DFT results

Within r2SCAN with HSE06 band edges, a Ca substitutional on Tb in xenotime TbPO₄ (at the defect's most favorable μ limit) (remark: further charges may be stable) is found to have a formation energy with Fermi level at valence band top (charge 0) of 1.63 eV and a formation energy with Fermi level at valence band top (charge -1) of 2.84 eV.

Within r2SCAN+rVV10 with HSE06 band edges, a C substitutional on Sb in Ga₄SbAs₃ (P4̄3m) (at the defect's most favorable μ limit) is found to have a formation energy with Fermi level at valence band top (charge 0) of 1.65 eV and a formation energy with Fermi level at valence band top (charge -1) of 1.68 eV.